Computed values

According to DFT (PBEsol), AlTi2V2N3 in P63/mmc (wavelength: 633, thickness: 10) has a plasma energy (minimum over polarisation directions) of 1.75 eV, an Ep,mid/Ep,max of the three principal plasma energies of 1, a reflectivity R(λ = 633 nm) of 58 %, a quasi-static Q_LSPR (−ε1/ε2) at 633 nm of 0.00, a CIE L* of 83 and a CIE a* of -5.
According to DFT (r2SCAN), Pm₂SCl₂ in R3̄m, No. 166 has a plasma energy (minimum over polarisation directions) of 0.13 eV, an Ep,mid/Ep,max of the three principal plasma energies of 1, a solar absorptivity of a planar surface of 43 %, a daylight transmittance at a film thickness of 10 nm of 55 %, a quasi-static Q_LSPR (−ε1/ε2) at 633 nm of 0.00 and a reflectivity R(λ = 633 nm) of 44 %.
According to r2SCAN+rVV10, In₃SnO₆ in R3, No. 146 has a plasma energy (minimum over polarisation directions) of 3.17 eV, an Ep,mid/Ep,max of the three principal plasma energies of 1, a solar absorptivity of a planar surface of 61 %, a daylight transmittance at a film thickness of 10 nm of 96 %, a quasi-static Q_LSPR (−ε1/ε2) at 633 nm of 0.00 and a reflectivity R(λ = 633 nm) of 3 %.
According to DFT (r2SCAN), Mg₁₃GeO₁₂ in R3̄m, No. 166 has a plasma energy (minimum over polarisation directions) of 0.00 eV, an Ep,mid/Ep,max of the three principal plasma energies of 1, a solar absorptivity of a planar surface of 63 %, a daylight transmittance at a film thickness of 200 nm of 4 %, a quasi-static Q_LSPR (−ε1/ε2) at 555 nm of 0.00 and a reflectivity R(λ = 555 nm) of 25 %.
At the DFT (r2SCAN) level, ZnSc8Hf3Zr4N16 in R-3m shows a plasma energy (minimum over polarisation directions) of 3.61 eV, an Ep,mid/Ep,max of the three principal plasma energies of 1, a solar absorptivity of a planar surface of 42 %, a daylight transmittance at a film thickness of 10 nm of 88 %, a quasi-static Q_LSPR (−ε1/ε2) at 633 nm of 1.41 and a reflectivity R(λ = 633 nm) of 59 %.
At the DFT (PBEsol) level, V₂CoNi in P4/mmm, No. 123 (wavelength: 1000, thickness: 10) shows a plasma energy (minimum over polarisation directions) of 5.96 eV, an Ep,mid/Ep,max of the three principal plasma energies of 0.98, a reflectivity R(λ = 1000 nm) of 69 %, a quasi-static Q_LSPR (−ε1/ε2) at 1000 nm of 0.06, a CIE L* of 84 and a CIE a* of -1.
According to DFT (r2SCAN), Cu7S3Cl4 in P3m1 has a plasma energy (minimum over polarisation directions) of 0.16 eV, an Ep,mid/Ep,max of the three principal plasma energies of 1, a solar absorptivity of a planar surface of 64 %, a daylight transmittance at a film thickness of 200 nm of 19 %, a quasi-static Q_LSPR (−ε1/ε2) at 555 nm of 0.00 and a reflectivity R(λ = 555 nm) of 4 %.
At the DFT (r2SCAN) level, Sr₈MnGe in P4/nmm, No. 129 (wavelength: 555, thickness: 10) shows a plasma energy (minimum over polarisation directions) of 0.24 eV, an Ep,mid/Ep,max of the three principal plasma energies of 1, a width of the transparency window above the lowest plasmon of 0.00 eV, a reflectivity R(λ = 555 nm) of 49 %, a quasi-static Q_LSPR (−ε1/ε2) at 555 nm of 0.48 and a CIE L* of 76.